Calculated properties

Within HSE03+SOC, Ti4C [I41/amd] is found to have a N(E) within ~0.2 eV of E_F of 0.819 states/eV per atom.
a (110)-oriented AlBa3O5 surface [No. 140] (terminated by 2 O over Ba2Al2O4) was studied in DFT (r2SCAN), where its workfunction equals 5.71 eV.